Crystal & Symmetry & Functional & Result \\
\hline
chalcopyrite InCuSe$_2$ & - & DFT (PBEsol) & unit cell volume 386.1 Å³; number of formula units Z 4 \\
Ti$_5$Te$_4$ & No. 87 & DFT (PBEsol) & volume of the unit cell (18 atoms) 372.0 Å³; volume per atom 20.67 Å³ \\